First-principles data

YAg2GaS4 (P1), Nd on Y's site, site 1a at 0.86 0.08 0.44 | r2SCAN with HSE06 band edges | unpaired electrons outside 4f shells (charge +1) 1 | unpaired electrons outside 4f shells (charge 0) 0.00
ErPO4 (I41/amd), Hf on Er's site | r2SCAN with HSE06 band edges | unpaired electrons outside 4f shells (charge +1) 0.00 | unpaired electrons outside 4f shells (charge 0) 1 | unpaired electrons outside 4f shells (charge -1) 0.00 | unpaired electrons outside 4f shells (charge -2) 1 | unpaired electrons outside 4f shells (charge -3) 0.00
ferroelectric LiTaO3 (R3c), Gd on Li's site | r2SCAN with HSE06 band edges (remark: further charges may be stable) | unpaired electrons outside 4f shells (charge +2) 0.00 | unpaired electrons outside 4f shells (charge +1) 1
HgBeS2 (I-42d), thulium replacing mercury | r2SCAN with HSE06 band edges (remark: further charges may be stable) | unpaired electrons outside 4f shells (charge +1) 0.00 | unpaired electrons outside 4f shells (charge 0) 1
KDyS2 (R-3m), cobalt replacing dysprosium | r2SCAN+rVV10 with HSE06 band edges (remark: further charges may be stable) | unpaired electrons outside 4f shells (charge +3) 5 | unpaired electrons outside 4f shells (charge +1) 1 | unpaired electrons outside 4f shells (charge -1) 3 | unpaired electrons outside 4f shells (charge -2) 2
BaAl4O7 (Pmn21), thulium replacing barium | r2SCAN with HSE06 band edges (remark: further charges may be stable) | unpaired electrons outside 4f shells (charge +1) 0.00 | unpaired electrons outside 4f shells (charge 0) 1
CsTbZnSe3 (Cmcm), magnesium replacing terbium | r2SCAN+rVV10 with HSE06 band edges (remark: further charges may be stable) | unpaired electrons outside 4f shells (charge 0) 1 | unpaired electrons outside 4f shells (charge -1) 0.00
Er2HfS5 (Pnma), Hf on Er's site | r2SCAN with HSE06 band edges | unpaired electrons outside 4f shells (charge +1) 0.00 | unpaired electrons outside 4f shells (charge 0) 1
YZnPO (R-3m), holmium replacing yttrium | r2SCAN with HSE06 band edges | unpaired electrons outside 4f shells (charge 0) 0.00 | unpaired electrons outside 4f shells (charge -1) 1